Formula	Space group	Method	Volume of the unit cell (80 atoms) [Å³]
monoclinic Al2 O6 Sn1 Zn1	C2/m	r2SCAN+rVV10	826.4